{"formula": "orthorhombic Zr₂Mg₃O₇", "sg": "No. 63", "xc": "G0W0 from r²SCAN (with r²SCAN's spin-orbit coupling added)", "theoretical direct QP gap (G₀W₀+SOC) [eV]": 5.39, "theoretical G0W0+SOC direct–fundamental gap difference [eV]": 0.00}